Computed values

| crystal | space group | functional | result |
|---|---|---|---|
| La5Ru2Ge | I4/mcm | r²SCAN | states at the Fermi level 0.93 per eV per atom |
| monoclinic Au1 Ba4 Pd1 | C2/c | r2SCAN+rVV10 | log moment slope with log volume -1.93; hydrostatic bulk modulus 13.4 GPa |